DFT results

SrAuSn (Pnma) was studied in DFT-r2SCAN, where its cell volume V (36 atoms) equals 953.6 Å³.
Within DFT-r2SCAN, Pt$_{3}$AgGa$_{2}$ (P4/mmm) is found to have a cell volume (Z = 1) of 91.26 Å³ and a volume per atom of 15.21 Å³.
Zr$_{2}$GeSiTe$_{2}$ (P$\bar{4}$m2) was studied in r²SCAN+rVV10, where its unit-cell volume equals 135.5 Å³ and its number of formula units Z equals 1.
K$_{2}$ZrSi$_{3}$O$_{9}$·H$_{2}$O (P2$_{1}$2$_{1}$2$_{1}$) was studied in DFT-r2SCAN, where its volume of the unit cell equals 984.2 Å³ and its number of formula units Z equals 4.
Within optB88-vdW, Y$_{3}$Au$_{5}$ (P$\bar{6}$2m) is found to have a cell volume V (Z = 1) of 177.4 Å³.
Within DFT-HSE06, LiZn$_{2}$InO$_{4}$ (I$\bar{4}$2m) is found to have a unit cell volume of 197.8 Å³ and a number of atoms in the cell of 16.
Within PW91, PtAu (P4/mmm) is found to have a unit cell volume of 33.85 Å³, a number of atoms in the cell of 2 and a volume per atom of 16.92 Å³.
Within DFT-HSE06, calcium zirconium oxide (CaZrO$_{3}$) (R$\bar{3}$c) is found to have a cell volume V (hexagonal axes, Z = 6) of 393.9 Å³ and a volume per atom of 13.13 Å³.